trigonal GaSb3N3As (No. 156) was studied in hybrid DFT (HSE06) (remark: doubtful: the cell is unstable against strain in DFT), where its elastic stiffness c11 equals 43.57 GPa, its elastic stiffness c12 equals 10.71 GPa, its elastic stiffness c13 equals 8.39 GPa, its elastic stiffness c33 equals 10.77 GPa and its elastic stiffness c44 equals -4.34 GPa. tetragonal MgZr2Ir3 (No. 123) was studied in DFT (PBEsol) (remark: doubtful: the cell is unstable against strain in DFT), where its elastic stiffness c11 equals 188.3 GPa, its elastic stiffness c12 equals 243.7 GPa, its elastic stiffness c13 equals 116.9 GPa, its elastic stiffness c33 equals 294.0 GPa and its elastic stiffness c44 equals 71.29 GPa.